[r2SCAN+rVV10] Ba2GaBiAs (P21/m): shear modulus = 12.4 GPa, Young's modulus = 31.8 GPa, Poisson ratio = 0.28, density = 5.86 g/cm³, hydrostatic bulk modulus = 22.4 GPa, universal anisotropy index = 1.3
[r2SCAN+rVV10] MgCdSe2 (Cm): isochoric specific heat at 298 K = 0.318 J/(g K)
[r2SCAN+U] Pr4V5Si4O22 (P-1): electrons per atom (filled shells, Pr 5d) = 1.1, band centre from the valence band top (filled shells, Pr 5d) = -5.20 eV, electrons per atom (filled shells, V 3d) = 3.1, band centre from the valence band top (filled shells, V 3d) = -3.01 eV, electrons per atom (filled shells, Si 3p) = 0.9, band centre from the valence band top (filled shells, Si 3p) = -6.87 eV
[DFT-r2SCAN] Cu3Si2 (R-3c): formation energy = 0.2 eV/atom
[r2SCAN+rVV10] La4SnSbN (Cmcm): states at the Fermi level per eV per atom of its element (La 5d) = 0.64, states at the Fermi level per eV per atom of its element (La 4f) = 0.066, states at the Fermi level per eV per atom of its element (Sn 5s) = 0.004, states at the Fermi level per eV per atom of its element (Sn 5p) = 0.15, states at the Fermi level per eV per atom of its element (Sb 5s) = 0.004, states at the Fermi level per eV per atom of its element (Sb 5p) = 0.064
[DFT-r2SCAN] LiSiBS4 (I-4): formation energy = -0.8 eV/atom
[DFT-r2SCAN] SrPd2Sn2 (I4/mmm): interband ε2 (3 eV) = 8.4, interband ε2 (5 eV) = 6.2
[DFT-r2SCAN] Mg15RuSi16O48 (Cm), (100) surface: surface energy = 1.1 J/m2
[mBEEF] BeCdO2 (I-42d), under 6 GPa pressure: theoretical band gap = 2.1 eV
[PET-OMat-S (machine-learned potential)] barium yttrium oxide (Fd-3m): elastic constant C11 = 91.21 GPa, elastic constant C12 = 109.5 GPa, elastic constant C44 = -76.47 GPa
[DFT-HSE06] Ag10Si3S11 (P-1), Cr on Ag's site, site 2i at 0.01 0.27 0.31: transition level above valence band (+1/0) = 1.28 eV, transition level below conduction band (+1/0) = 0.73 eV
[DFT-r2SCAN] RbCo2Al9 (P6/mmm), (11-20) surface, no spin: surface energy = 1.3 J/m2
[r2SCAN and r2SCAN+rVV10] defect chalcopyrite mercury gallium telluride: largest Pockels coefficient = 7.95 pm/V, largest n3r = 252 pm/V, largest n3r over the permittivity along the field = 18.2 pm/V
[r2SCAN+U] MnB2O4 (C2/c): volume = 8 Å³/atom
[r2SCAN+rVV10] Y8GaGe3Te4 (R-3m): magnetisation = 0.010 T, spin polarisation at Fermi level = -19 %
[r2SCAN+rVV10] RbNpCl4 (C2/c): volume = 31 Å³/atom
[SevenNet-l3i5 (machine-learned potential)] MgHfTi2O7 (C2), neutral native Ti interstitial (Ti_i), relative to the pure elements, supercell of 33 atoms: formation energy = 1.2 eV
[DFT-r2SCAN] Ti5Ge3O (P6_3/mcm) (remark: metallic, and in good metals electrons carry most of the heat): bulk over shear modulus = 1.53, longitudinal sound speed = 7.01 km/s, transverse sound speed = 4.15 km/s, mean sound speed = 4.59 km/s, Debye temperature = 566 K, minimum lattice thermal conductivity = 1.5 W/(m K)
[r2SCAN+U] CuPd3O4 (Pnnm), temperature: 300: share of the heat-carrying phonons' scattering that is by four-phonon collisions at 300 K by the Boltzmann equation in r2SCAN+U = 9.6 %, free path beyond which half of the heat is carried at 300 K by the Boltzmann equation in r2SCAN+U = 170.9 nm, rise in the lattice thermal conductivity in r2SCAN+U at 300 K with one isotope of each element = 8.1 %
[r2SCAN+rVV10] hexagonal Zn(0001) on top of tetragonal CoPt(101): work of separation = 3.19 J/m², shortest distance across = 2.57 Å, contact potential = -0.814 eV
[DFT-r2SCAN] marcasite-type manganese diantimonide: plasma frequency = 3.34 eV, rms Fermi velocity = 5.38 ×10⁵ m/s, resistivity times mean free path = 25.2 ×10⁻¹⁶ Ω m², lowest plasma frequency = 2.29 eV, highest plasma frequency = 4.51 eV, resistivity times mean free path along best axis = 15.3 ×10⁻¹⁶ Ω m²
[DFT-PBEsol] Ti8C4N (R-3m), W substituting for Ti (4-fold site), 1 in 16: lattice constant a = 6.043 Å, lattice constant c = 14.55 Å, mean distance from the doped site to its 4 nearest neighbours = 2.103 Å, change in volume per atom = -0.557 %
[r2SCAN+U] Na3Mn2PuO6 (C2/m): electron effective mass = 46.00 m_e
[DFT-r2SCAN] Sr2In3 (Fdd2): states at the Fermi level = 0.44 per eV per atom
[r2SCAN+rVV10] Rb2SmAcTe4 (P2/m): electron mass (along b) = 0.47 m_e, electron mass (at 4° from a) = 0.50 m_e, electron mass (at 4° from the normal to the ab plane) = 0.78 m_e
[DFT-r2SCAN] B19 TiPd (Pmma): plasma frequency = 3.83 eV, rms Fermi velocity = 3.11 ×10⁵ m/s, resistivity times mean free path = 11.4 ×10⁻¹⁶ Ω m², lowest plasma frequency = 3.71 eV, highest plasma frequency = 3.95 eV, resistivity times mean free path along best axis = 10.2 ×10⁻¹⁶ Ω m²
[DFT-r2SCAN] VRhPt2 (Amm2): volume = 14 Å³/atom
[r2SCAN+rVV10] Ac3GeSe2 (Immm): volume = 33 Å³/atom
[r2SCAN+D4] Cs2AgAs (Cmcm), (001) biaxial strain, ε∥ = +4.5%, ε⊥ = 0: lowest optical phonon at the zone centre (negative if imaginary) = 31.44 cm⁻¹
[r2SCAN+rVV10] GeSbTe3 (R-3): energy above hull = 0.0 meV/atom, cohesive energy = 2.98 eV/atom, density = 5.86 g/cm³, formation energy with spin-orbit coupling = -0.103 eV/atom
[DFT-r2SCAN] Hf3CoRu2 (P4/mmm): mean interband ε2 from 800 to 2500 nm = 18
[DFT-r2SCAN] PdPt2Cu9 (P4/mmm): electrons per atom (filled shells, Pd 4d) = 9.5, band centre from the Fermi level (filled shells, Pd 4d) = -2.95 eV, electrons per atom (filled shells, Pt 5d) = 9.3, band centre from the Fermi level (filled shells, Pt 5d) = -3.15 eV, electrons per atom (filled shells, Cu 3d) = 9.8, band centre from the Fermi level (filled shells, Cu 3d) = -2.49 eV